| Crystal | Space group | Functional | Remark | Result | lab value |
|---|---|---|---|---|---|
| fcc cobalt metal (Co) | - | PBEsol+DMFT | - | linear specific heat coefficient γ 10.88 mJ/(mol K²) | Co (P63/mmc): Sommerfeld coefficient 4.73 mJ/(mol K²) (low-temperature specific heat) |
| RuRhCo | Pmm2 | PBEsol+DMFT | - | linear specific heat coefficient γ 21.153 mJ/(mol K²) | - |
| antiperovskite Ca3GeN | - | r²SCAN | - | CV at 50 K 34.5 J/(mol K); CV at 100 K 71.5 J/(mol K); CV at 200 K 103.0 J/(mol K); CV at 298 K 113.5 J/(mol K); CV at 600 K 121.5 J/(mol K); CV at 1000 K 123.5 J/(mol K) | - |
| V9Ga2Sn | Pmmm | r²SCAN | - | E_above_hull 46 meV atom⁻¹; E_coh per atom 4.44 eV/atom; electronic density of states at the Fermi level N(EF) 0.87 per eV per atom; band-structure Sommerfeld coefficient γ_band 24.7 mJ/(mol K²); theoretical density 6.91 g/cm³; heat of formation with spin-orbit effects included -0.188 eV/atom | - |
| Cu3NiF6 | P-1 | r2SCAN+U | - | CV at 50 K 61 J/(mol K); CV at 100 K 122 J/(mol K); CV at 200 K 190 J/(mol K); CV at 298 K 218 J/(mol K); CV at 600 K 241 J/(mol K); CV at 1000 K 246 J/(mol K) | - |
| V2Rh5Si | Pbam | r²SCAN | - | E_above_hull 0.0 meV atom⁻¹; E_coh per atom 5.75 eV/atom; electronic density of states at the Fermi level N(EF) 0.76 per eV per atom; band-structure Sommerfeld coefficient γ_band 14.32 mJ/(mol K²); theoretical density 10.03 g/cm³ | - |
| bismuth nickel oxide (BiNiO3) | R-3c | PBEsol+DMFT | - | linear specific heat coefficient γ 12.980 mJ/(mol K²) | - |
| NbAuGaAl | Pmmm | r²SCAN | - | E_above_hull 35 meV atom⁻¹; E_coh per atom 4.45 eV/atom; electronic density of states at the Fermi level N(EF) 0.22 per eV per atom; band-structure Sommerfeld coefficient γ_band 2.08 mJ/(mol K²); theoretical density 9.94 g/cm³; heat of formation with spin-orbit effects included -0.396 eV/atom | - |
| SrCaNi | P21/m | r2SCAN+rVV10 | - | E_above_hull 81 meV atom⁻¹; E_coh per atom 3.00 eV/atom; electronic density of states at the Fermi level N(EF) 0.78 per eV per atom; band-structure Sommerfeld coefficient γ_band 5.55 mJ/(mol K²); theoretical density 3.10 g/cm³ | - |
| Mg6In8Ga | R-3 | r²SCAN | - | E_above_hull 69 meV atom⁻¹; E_coh per atom 2.21 eV/atom; electronic density of states at the Fermi level N(EF) 0.36 per eV per atom; band-structure Sommerfeld coefficient γ_band 12.6 mJ/(mol K²); theoretical density 5.11 g/cm³ | - |
| ZrTiSbP | P63mc | r²SCAN | - | E_above_hull 9 meV atom⁻¹; E_coh per atom 5.22 eV/atom; electronic density of states at the Fermi level N(EF) 0.28 per eV per atom; band-structure Sommerfeld coefficient γ_band 2.68 mJ/(mol K²); theoretical density 6.17 g/cm³; heat of formation with spin-orbit effects included -1.144 eV/atom | - |
| Y6CN2 | C2/m | r2SCAN+rVV10 | - | E_above_hull 40 meV atom⁻¹; E_coh per atom 5.83 eV/atom; electronic density of states at the Fermi level N(EF) 0.47 per eV per atom; band-structure Sommerfeld coefficient γ_band 10.08 mJ/(mol K²); theoretical density 4.89 g/cm³ | - |
| ZrPtSi | Pnma | PET-OMAD-S (machine-learned potential) | - | minimum optical phonon frequency ω_min at the Γ point (imaginary modes negative) 83.04 cm^-1; αV/3 (300 K) 8.606 10⁻⁶/K; Grüneisen γ(300 K) 1.964; constant-pressure heat capacity at 300 K 68.94 J/(mol K); entropy S at T = 298.15 K 89.40 J/(mol K) | - |
| LiAlCl4 | P21/c | r²SCAN | - | CV at 50 K 49.2 J/(mol K); CV at 100 K 87.0 J/(mol K); CV at 200 K 120.6 J/(mol K); CV at 298 K 133.8 J/(mol K); CV at 600 K 145.2 J/(mol K); CV at 1000 K 148.2 J/(mol K) | - |
| Hf3NiGa2Al3 | P-62m | r²SCAN | - | E_above_hull 8 meV atom⁻¹; E_coh per atom 5.07 eV/atom; electronic density of states at the Fermi level N(EF) 0.62 per eV per atom; band-structure Sommerfeld coefficient γ_band 13.23 mJ/(mol K²); theoretical density 9.12 g/cm³; heat of formation with spin-orbit effects included -0.606 eV/atom | - |
| NiPd2Bi4 | C2/m | r²SCAN | - | E_above_hull 31 meV atom⁻¹; E_coh per atom 3.29 eV/atom; electronic density of states at the Fermi level N(EF) 0.47 per eV per atom; band-structure Sommerfeld coefficient γ_band 7.77 mJ/(mol K²); theoretical density 11.25 g/cm³; heat of formation with spin-orbit effects included -0.100 eV/atom | - |
| Ag6ZnF8 | R-3 | r²SCAN | - | CV at 50 K 135 J/(mol K); CV at 100 K 242 J/(mol K); CV at 200 K 324 J/(mol K); CV at 298 K 350 J/(mol K); CV at 600 K 368 J/(mol K); CV at 1000 K 372 J/(mol K) | - |
| Mn5Rh6Sb | Immm | r²SCAN | - | E_above_hull 0.0 meV atom⁻¹; E_coh per atom 4.78 eV/atom; electronic density of states at the Fermi level N(EF) 0.49 per eV per atom; band-structure Sommerfeld coefficient γ_band 13.9 mJ/(mol K²); theoretical density 9.72 g/cm³; heat of formation with spin-orbit effects included -0.498 eV/atom | - |
| YCo4Al | F-43m | r²SCAN | - | E_above_hull 122 meV atom⁻¹; E_coh per atom 4.58 eV/atom; electronic density of states at the Fermi level N(EF) 1.12 per eV per atom; band-structure Sommerfeld coefficient γ_band 15.84 mJ/(mol K²); theoretical density 6.98 g/cm³ | - |
| Hf6CoZn2 | P-62m | r²SCAN | - | E_above_hull 55 meV atom⁻¹; E_coh per atom 5.26 eV/atom; electronic density of states at the Fermi level N(EF) 1.08 per eV per atom; band-structure Sommerfeld coefficient γ_band 22.95 mJ/(mol K²); theoretical density 12.24 g/cm³; heat of formation with spin-orbit effects included -0.176 eV/atom | - |
| germanium(IV) oxide (GeO2) | C2/m | r2SCAN, harmonic, at constant volume | - | r2SCAN harmonic phonon heat capacity at 298 K 50.7 J/(mol K) | GeO2 (hexagonal, P3121): heat capacity 52.1 J/(mol K) |
| amorphous Co67B16Si12Fe5 | - | r²SCAN | a learned potential made the glass | phonon entropy at 300 K 2.98 k_B per atom; zero-point energy per atom 49.1 meV atom⁻¹ | - |
| Sc3Te | P21/m | r²SCAN | - | E_above_hull 99 meV atom⁻¹; E_coh per atom 4.19 eV/atom; electronic density of states at the Fermi level N(EF) 0.55 per eV per atom; band-structure Sommerfeld coefficient γ_band 5.16 mJ/(mol K²); theoretical density 4.47 g/cm³; heat of formation with spin-orbit effects included -0.593 eV/atom | - |
| Nb4V2C3P3 | C2/c | r²SCAN | - | E_above_hull 55 meV atom⁻¹; E_coh per atom 6.50 eV/atom; electronic density of states at the Fermi level N(EF) 0.39 per eV per atom; band-structure Sommerfeld coefficient γ_band 11.0 mJ/(mol K²); theoretical density 6.50 g/cm³ | - |
| Sc4Fe3Al16 | P4/mmm | r²SCAN | - | E_above_hull 64 meV atom⁻¹; E_coh per atom 4.17 eV/atom; electronic density of states at the Fermi level N(EF) 0.36 per eV per atom; band-structure Sommerfeld coefficient γ_band 19.3 mJ/(mol K²); theoretical density 3.41 g/cm³ | - |
| Mg4RuGa5 | I4mm | r²SCAN | - | E_above_hull 105 meV atom⁻¹; E_coh per atom 2.90 eV/atom; electronic density of states at the Fermi level N(EF) 0.17 per eV per atom; band-structure Sommerfeld coefficient γ_band 4.1 mJ/(mol K²); theoretical density 4.74 g/cm³ | - |
| HfMoVTe6 | P3m1 | PBEsol+DMFT | - | linear specific heat coefficient γ 23.346 mJ/(mol K²) | - |
| ZrPd2In2 | Pmmn | r²SCAN | - | E_above_hull 43 meV atom⁻¹; E_coh per atom 4.35 eV/atom; electronic density of states at the Fermi level N(EF) 0.41 per eV per atom; band-structure Sommerfeld coefficient γ_band 4.80 mJ/(mol K²); theoretical density 8.76 g/cm³ | - |
| Rh2InAs | P21/c | r²SCAN | - | E_above_hull 0.0 meV atom⁻¹; E_coh per atom 4.58 eV/atom; electronic density of states at the Fermi level N(EF) 0.41 per eV per atom; band-structure Sommerfeld coefficient γ_band 3.88 mJ/(mol K²); theoretical density 9.67 g/cm³ | - |
| TiNiCo2 | P4/mmm | PBEsol+DMFT | - | linear specific heat coefficient γ 19.068 mJ/(mol K²) | - |
| Ti3NiPd3As4 | Pm | r²SCAN | - | E_above_hull 15 meV atom⁻¹; E_coh per atom 4.60 eV/atom; electronic density of states at the Fermi level N(EF) 0.22 per eV per atom; band-structure Sommerfeld coefficient γ_band 5.6 mJ/(mol K²); theoretical density 7.68 g/cm³ | - |
| Y4Bi3P | Cmmm | r2SCAN+rVV10 | - | E_above_hull 61 meV atom⁻¹; E_coh per atom 4.84 eV/atom; electronic density of states at the Fermi level N(EF) 0.13 per eV per atom; band-structure Sommerfeld coefficient γ_band 2.40 mJ/(mol K²); theoretical density 7.28 g/cm³; heat of formation with spin-orbit effects included -1.257 eV/atom | - |